Calculated properties

Fr2Se3 (Cmc21)
functional: r²SCAN+rVV10
average electron effective mass: 0.51 m_e

Li5AsO (Pnma, no. 62)
functional: r2SCAN
magnetization M: 0.0 μ_B/atom

a-Si0.32N0.38H0.3 (2.261 g/cm3)
functional: r²SCAN+rVV10
remark: a learned potential made the glass
mean Born charge of H: -0.17 e
mean Born charge of N: -2.25 e
mean Born charge of Si: 2.84 e

BaInGeF (P4/nmm, no. 129), n-type conduction
functional: r²SCAN with spin–orbit coupling
remark: The undoped crystal's own electrons and holes change the coefficient by 10 μV/K or more up to 10²⁰ per cm³ at 300 K, up to 10²⁰ at 600 K and up to 10²¹ at 900 K, and the second set's often at heavier doping and lower temperature too. Those values, of which some even have their sign reversed, hang on the overlap, and on giving electrons and holes the same relaxation time. r2SCAN can close a real gap. HSE06 gives these bands no gap
Seebeck coefficient α for a doping density of 1e+21/cm³ at room temperature: 5 μV/K

La2Ir4GaSn3 (P-4m2, no. 115)
functional: r2SCAN
spectral reflectance R(λ) at 450 nm: 48 %
spectral reflectance R(λ) at 550 nm: 50 %
spectral reflectance R(λ) at 633 nm: 50 %
spectral reflectance R(λ) at 650 nm: 50 %

beta-Y2Si2O7 (C2/m)
functional: r²SCAN shifted to the HSE06 gap
RI at 589 nm (4° from the c axis): 1.69
index of refraction along b at a wavelength of 589 nm: 1.73
refractive index nearly perpendicular to (100) at a wavelength of 589 nm: 1.74
experiment: Y2Si2O7 (phase not stated): refractive index = 1.738 (at 589 nm, middle principal value)

KTl4I5 (Immm)
functional: r²SCAN+rVV10
average electron effective mass: 0.48 m_e

ErCu4Ag (F-43m, no. 216)
functional: r2SCAN
vibrational free energy at 50 K: 26 meV per atom
vibrational free energy at 100 K: 22 meV per atom
vibrational free energy at 200 K: 0.0 meV per atom
vibrational free energy at 298 K: -33 meV per atom
vibrational free energy at 600 K: -177 meV per atom
vibrational free energy at 1000 K: -427 meV per atom

strontium oxide (100)/c-BN(100) interface
functional: r²SCAN+rVV10
work of separation: 3.76 J m⁻²
d_min (film–substrate): 1.46 angstrom
dipole-induced potential shift at the interface: -4.75 eV

C6H13ClN2 (Cmc21, no. 36)
functional: r²SCAN+rVV10
compression modulus: 14 GPa

ordered Mg0.5Zn0.5Se (R3m, no. 160), valence-band holes
functional: r²SCAN with spin–orbit coupling
Seebeck coefficient α for a doping density of 1e+18/cm³ at room temperature: 526 μV/K
Seebeck coefficient α for a doping density of 1e+19/cm³ at room temperature: 333 μV/K
Seebeck coefficient α for a doping density of 1e+20/cm³ at room temperature: 165 μV/K
Seebeck coefficient α for a doping density of 1e+21/cm³ at room temperature: 55 μV/K

V2Al5Fe (Cmmm, no. 65), at 5 GPa
functional: r2SCAN
density of states within about 0.2 eV of the Fermi energy: 0.290 states/eV per atom
spin polarization ratio near the Fermi energy: -73.85 %
maximum site-projected spin moment: 2.815 μB

orthorhombic NaClO4
functional: r2SCAN
G: 12.7 GPa
Young's modulus E: 32.8 GPa
Poisson's ratio (μ): 0.29
crystal density: 2.57 g/cc
K: 25.9 GPa
universal elastic anisotropy (AU): 3.1
experiment: density = 2.48 g/cm³ (orthorhombic, single crystal)

Lu3B5O12 (Pmna, no. 53), O_i
functional: r²SCAN with HSE06 band edges
ε(2-/1-) − Ev: 4.04 eV
Ec − ε(2-/1-): 3.13 eV

LaBr3 (Cmcm)
functional: r²SCAN+rVV10
ΔE_hull: 15 meV per atom
cohesive energy Ec: 4.45 eV per atom
crystal density: 5.13 g/cc
experiment: LaBr3 (P63/m): cohesive energy = 4.32 eV per atom (heats of formation), density = 5.06 g/cm³

Rb2PuO2Cl4 (C2/m, no. 12)
functional: r²SCAN+U
electric field gradient (EFG) Vzz at rubidium nuclei: -1.01 ×10²¹ V/m²
Rb quadrupolar asymmetry parameter ηQ: 0.33
size of the Rb NMR quadrupolar coupling CQ: 3.25 MHz
highest-frequency Rb NQR line: 1.66 MHz
electric field gradient (EFG) Vzz at oxygen nuclei: 2.75 ×10²¹ V/m²
O quadrupolar asymmetry parameter ηQ: 0.06